First-principles data

r2SCAN predicts that Y<sub>2</sub>Sc<sub>3</sub>SiTe<sub>5</sub> (C2/m, #12) has a cell volume (Z = 2) of 631.3 Å³ and a volume per atom of 28.70 Å³.

SevenNet-l3i5 (machine-learned potential) predicts that KBa<sub>2</sub>SbO (C2/m, #12) has a unit-cell volume of 316.4 Å³ and a number of formula units Z of 2.

SG4 gives trigonal barium silicide a unit cell volume (3 atoms) of 72.36 Å³.

r2SCAN gives Ti<sub>3</sub>InB<sub>4</sub> (P-6m2, #187) a unit cell volume of 89.76 Å³, a number of atoms in the cell of 8 and a volume per atom of 11.22 Å³.